Calculated properties

compound	space group	system	theory	remark	result
SrPTe3	P21/c, No. 14	-	r2SCAN+rVV10	-	energy above hull 32 meV/atom; cohesive energy 3.38 eV/atom; density 5.08 g/cm³; formation energy with spin-orbit coupling -0.781 eV/atom
WO2Cl2	Pmc21	Se on Cl's site, in equilibrium with the phases into which the crystal would decompose	r2SCAN+rVV10 with HSE06 band edges	further charges may be stable	formation energy with Fermi level in mid gap 1.00 eV
P6/mmm yttrium disilicide (11-20)/I41/amd lutetium orthovanadate (100) junction	-	-	r2SCAN+rVV10	this method failed a lab check: work of separation	work of separation 0.66 J/m²
largely disordered Hf3Pt on amorphous Al2O3 with 7 O/nm² between them	-	-	DFT-r2SCAN	a learned potential made the glass; this method failed its lab check	effective work function 3.288 eV
SnP2Se6	R3, No. 146	-	r2SCAN + SOC	-	r2SCAN gap with the coupling 0.90 eV
Rb2Cd(SeO3)2	R-3m, No. 166	In_Cd	r2SCAN with HSE06 band edges	-	emission width at 300 K (hole capture at charge -1) 0.72 eV
CrPSe3	C2/m, No. 12	-	r2SCAN+rVV10	-	free path beyond which half of the heat is carried at 300 K by the Boltzmann equation in r2SCAN 42.5 nm; share of the heat-carrying phonons' scattering that is by four-phonon collisions at 300 K by the Boltzmann equation in r2SCAN 8.7 %
BaAu2SnS4	C2221	-	HSE06 + SOC	-	undoped Seebeck coefficient (a, 900 K) -332 μV/K; undoped Seebeck coefficient (b, 900 K) 132 μV/K; undoped Seebeck coefficient (c, 900 K) 107 μV/K
Tl3YCl6	C2, No. 5	-	r2SCAN+rVV10	-	volume 34.7 Å³ per atom
Fe2Rh5Cu	I4/mmm, No. 139	-	DFT-r2SCAN	-	interband ε2 (3 eV) 15; interband ε2 (5 eV) 5.5
BiP2O6F	P21, No. 4	-	r2SCAN+rVV10	-	magnetic moment 0.00 μB per atom
C8H12Li2N2O13(10-1)	P21/m, No. 11	top layer O, then 2 H, from the bulk band edges	DFT-HSE06	-	surface ionization energy 8.05 eV